DFT results

crystal	space group	functional	remark	result
NdRbTe4	P4/nbm, tetragonal	r²SCAN	4f moments left out	magnetic moment per formula unit 0.00 μB
Co16In8ScZr7	I4mm, tetragonal	r²SCAN	-	magnetic moment 0.03 μB/formula unit
CrF4K2	P2_1/c, monoclinic	r²SCAN+U+rVV10	the magnetic order is undecided	net magnetic moment 4.00 μB/formula unit
STi	F-43m, cubic	GGA-PBEsol	another spin order may be lower	net magnetic moment 0.63 μB per formula unit